{"formula": "BaAgCd₂", "sg": "Cmcm, orthorhombic", "xc": "DFT (r2SCAN)", "unit cell volume (Z = 4) [Å³]": 440.5, "volume per atom [Å³]": 27.53}
{"formula": "Y6UO12", "sg": "R-3", "xc": "r2SCAN+rVV10", "volume of the unit cell (hexagonal axes, 57 atoms) [Å³]": 795.7}